First-principles data

The hydrogen interstitial (Hᵢ) in palladium disulfide (space group C2/c) was studied in a hydrogen-like model (on r²SCAN+rVV10's band mass) (remark: a hydrogen-like estimate), where its donor transition level below the conduction band minimum equals 0.01 eV and its deepest defect level measured from the nearest band edge equals 0.01 eV.